Calculated properties

Crystal	Symmetry	Case	Functional	Remark	Result
AgMnOTe	P4/nmm	-	r2SCAN	-	nearest neighbours (Mn–O) 2.03 Å; nearest neighbours (Ag–Te) 2.83 Å
Ni5Cu7	Pmm2	neutral missing Ni atom (site 4 of 5), 48-site supercell, μ_Ni at the Ni-rich limit	vdW-DF2	doubtful: it includes the strain energy of another functional's geometry	formation energy 0.4 eV